Q: What does r2SCAN+rVV10 give for the (010) face of triclinic VO(S₂O₇)(SO₄) (P1̄) (O termination above O and O, from the bulk band edges)?
A: The surface electron affinity (EA) is 8.57 eV.

Q: What does r²SCAN give for tetragonal LaY₄Ag₅ (P4/mmm)?
A: The shear modulus is 27.4 GPa, the Young's modulus of elasticity is 72.5 GPa, the Poisson's ratio ν is 0.32, the volumetric mass density is 6.99 g cm⁻³, the bulk modulus under hydrostatic loading is 68.3 GPa and the elastic anisotropy index Aᵁ is 0.18.

Task: estimate the r²SCAN result for orthorhombic MgTi₃N₄ (Cmmm).
Answer: width of the photon-energy interval showing hyperbolic behaviour 0.00 eV, C* (CIE L*C*h) 10, CIELAB L* 51, a* 1, CIE b* -10 and minimum plasma frequency over polarization directions 4.97 eV

Task: estimate the r2SCAN shifted to the HSE06 gap result for hexagonal Ba₅Re₃O₁₅Br (P6₃cm).
Answer: ordinary refractive index at 589 nm 2.11 and refractive index for 589 nm light polarised parallel to the c-axis 2.02

Q: What does HSE06 give for hexagonal NiSn (P6₃/mmc) (ε = +1.5% along [0001], all other strain components zero)?
A: The calculated band gap Eg is 0.00 eV.

Q: What does HSE06 give for trigonal Cs₆TeSe₅ (P31m)?
A: The calculated band gap Eg is 1.87 eV.

Q: What does r²SCAN give for Ga_Si–B_C in 4H-SiC?
A: The (0/1-) CTL above the VBM is 0.64 eV and the (1-/2-) CTL above the VBM is 1.53 eV.

Task: estimate the r2SCAN+rVV10 result for orthorhombic Rb₂SiAs₂ (Ibam) (at 600 kelvin).
Answer: 50% thermal conductivity accumulation frequency 33 cm⁻¹ and 90% thermal conductivity accumulation frequency 175 cm⁻¹

Q: What does r2SCAN+U give for triclinic Li₈Mn₂Pa₂O₁₁ (P1)?
A: The 2p orbital population per O atom (occupied states) is 5.0 and the occupied O 2p band center relative to the valence band maximum is -3.37 eV.

Task: estimate the r2SCAN+rVV10 result for monoclinic Ba₂VSe₅ (Cm).
Answer: elastic constant C46 1.6 GPa

Task: estimate the r2SCAN with HSE06's shift result for a-Ge₁₁Te₇₁Se₁₈ (at.%) (remark: a learned potential made the glass).
Answer: RI at 1550 nm 4.293

Q: What does HSE06 with spin–orbit coupling give for the GaSb₀.₅As₀.₅/CdSe₀.₁₂₅S₀.₈₇₅ heterojunction on a (110) InP substrate (remark: this method failed a lab check: barrier for electrons)?
A: The band offset CBM(CdS₀.₈₇₅Se₀.₁₂₅) − CBM(GaAs₀.₅Sb₀.₅) is -0.450 eV.

Q: What does PBEsol give for orthorhombic TaCo₆Al₅ (Cmmm)?
A: The E_f is -0.57 eV per atom.

Task: estimate the r2SCAN with HSE06 band edges result for the point defect F_O in smithsonite (ZnCO₃).
Answer: luminescence band width at room temperature for capture of a hole by the defect with charge 0 1.08 eV

Q: What does r²SCAN give for tetragonal TiNb₇ (I4/mmm)?
A: The ρ × λ (worst axis) is 6.95 ×10⁻¹⁶ Ω m².

Q: What does r²SCAN give for orthorhombic Cr₂CN (Pmm2) (remark: metallic, and in good metals electrons carry most of the heat)?
A: The bulk/shear modulus ratio is 1.22, the longitudinal acoustic velocity is 10.2 km s⁻¹, the transverse acoustic velocity is 6.39 km s⁻¹, the vm is 7.03 km s⁻¹, the Debye temperature (ΘD) is 1044 K and the minimum phonon thermal conductivity is 3.2 W/(m K).

Task: estimate the HSE06 result for trilayer nickelate La₄Ni₃O₈.
Answer: magnitude of the largest Ni magnetic moment within atomic spheres 1.44 Bohr magnetons

Q: What does TASK give for cubic LiYPtSi (F4̄3m)?
A: The average electron effective mass is 0.48 m_e.

Q: What does HSE06 give for cubic Ta₃Pt (Pm3̄n)?
A: The lowest optical phonon frequency at Γ (imaginary shown as negative) is 58.55 cm⁻¹.

Task: estimate the r2SCAN+rVV10 result for C10H4N2S4 (P21/c).
Answer: shear modulus 6.7 GPa, Young's modulus of elasticity 17.0 GPa, Poisson's ratio ν 0.27, volumetric mass density 1.73 g cm⁻³, bulk modulus under hydrostatic loading 11.9 GPa and elastic anisotropy index Aᵁ 1.1

Task: estimate the r²SCAN result for tetragonal Th₂SbN₂ (I4/mmm).
Answer: density of states at the Fermi energy including spin-orbit interaction 0.19 per eV per atom

Task: estimate the r²SCAN result for rhombohedral Fe₃Co₃Si₂ (R3m).
Answer: K0 241 GPa

Task: estimate the r²SCAN result for monoclinic NiAu₈Zn₂ (C2/m).
Answer: bandgap calculated with spin–orbit coupling (SOC) 0.00 eV

Q: What does r²SCAN give for tetragonal BaMg₂PdGa (P4/mmm)?
A: The local magnetic moment on Ba is 0.17 Bohr magnetons, the local magnetic moment on Pd is 0.10 Bohr magnetons and the local magnetic moment on Ga is 0.03 Bohr magnetons.

Task: estimate the r²SCAN result for Co2PdPt3 (P4/mmm).
Answer: interband contribution to ε2 at 0.5 eV 93, interband contribution to ε2 at 0.75 eV 63, interband contribution to ε2 at 1 eV 53, interband contribution to ε2 at 1.25 eV 38, interband contribution to ε2 at 1.5 eV 35 and interband contribution to ε2 at 2 eV 24

Q: What does HSE12s give for monoclinic ordered ScSe₀.₅Te₀.₅ (C2/m)?
A: The V/N is 22.5 Å3/atom.

Task: estimate the r2SCAN shifted to the HSE06 gap result for orthorhombic LaCe₂CuN₄ (Cmcm).
Answer: refractive index for 589 nm light polarised parallel to the a-axis 4.16, refractive index for 589 nm light polarised parallel to the b-axis 4.00 and refractive index for 589 nm light polarised parallel to the c-axis 4.13

Task: estimate the r²SCAN result for cubic CuBC₄N₄ (P4̄3m).
Answer: volumetric mass density 1.90 g cm⁻³, decomposition energy (negative if stable) 492 meV atom⁻¹ and cohesive energy per atom 5.76 eV per atom
When it is measured, the density is 1.849 g/cm³ (from X-ray cell).

Q: What does r²SCAN give for monoclinic La₄Pd₃Au₅ (Pm)?
A: The bare plasma frequency ωpl is 3.20 eV, the rms Fermi velocity ⟨v_F²⟩^(1/2) is 4.22 ×10⁵ m/s, the ρ·λ is 21.8 ×10⁻¹⁶ Ω m², the minimum plasma frequency is 2.92 eV, the largest intraband plasma frequency is 3.40 eV and the ρλ product along the best axis is 18.7 ×10⁻¹⁶ Ω m².

Q: What does r²SCAN give for the (110) surface of BiAl2S4 (P4/nnc) (ending in half a plane of Bi over S, from the bulk band edges)?
A: The surface IP is 5.67 eV.

Q: What does r2SCAN+rVV10 give for Sc₄C₃ (110)/Cu₂GeS₃ (010)?
A: The shortest interfacial contact distance is 1.95 angstrom.

Task: estimate the r²SCAN result for triclinic MnRhTiTe₄ (P1).
Answer: ⟨V_Bader⟩(Mn) 13.7 Å3, ⟨V_Bader⟩(Rh) 17.9 Å3, ⟨V_Bader⟩(Ti) 11.3 Å3 and ⟨V_Bader⟩(Te) 32.2 Å3